DFT results

formula & symmetry & method & lattice specific heat at 298 K in the harmonic approximation (r2SCAN) [J/(mol K)] \\
\hline
Ti$_{2}$V$_{2}$C$_{3}$ & C2/m, monoclinic & r2SCAN, harmonic, at constant volume & 120.4 \\